Calculated properties

Within r2SCAN, SrCaCu2P2 (P-3m1) is found to have a nearest neighbours (Cu–P) of 2.34 Å, a nearest neighbours (Ca–Cu) of 3.04 Å and a nearest neighbours (Sr–P) of 3.18 Å.
Mg<sub>6</sub>Co<sub>2</sub>In (Immm, orthorhombic) was studied in r2SCAN, where its mean Bader basin volume (Mg) equals 8.3 Å³, its mean Bader basin volume (Co) equals 37.2 Å³ and its mean Bader basin volume (In) equals 48.2 Å³.